Computed values

Q: What does DFT (r2SCAN) give for BaNiIn2 (Cmcm)?
A: The elastic tensor component C11 is 92.2 GPa, the elastic tensor component C12 is 36.4 GPa, the elastic tensor component C13 is 42.1 GPa, the elastic tensor component C22 is 52.0 GPa, the elastic tensor component C23 is 28.9 GPa and the elastic tensor component C33 is 87.9 GPa.

Q: What does r2SCAN+U give for CaMo3O(PO4)3 (P21/m)?
A: The elastic tensor component C11 is 66.7 GPa, the elastic tensor component C12 is 45.0 GPa, the elastic tensor component C13 is 69.5 GPa, the elastic tensor component C22 is 298 GPa, the elastic tensor component C23 is 45.6 GPa and the elastic tensor component C33 is 189 GPa.

Task: estimate the DFT (r2SCAN) result for La2ZnIn3 (Cm).
Answer: elastic tensor component C46 0.1 GPa

Q: What does DFT (r2SCAN) give for Ba2Pt3AgGe4 (P-4m2)?
A: The elastic tensor component C11 is 151 GPa, the elastic tensor component C12 is 54.5 GPa, the elastic tensor component C13 is 75.3 GPa, the elastic tensor component C33 is 126 GPa, the elastic tensor component C44 is 45.4 GPa and the elastic tensor component C66 is 23.2 GPa.